## HfTiFeCo (F-43m)
r²SCAN results
cell volume (Z = 4): 232.5 Å³

## MnNi5 (Imm2)
PET-OMat-S (machine-learned potential) results
remark: not the ground state
cell volume (12 atoms): 133.2 Å³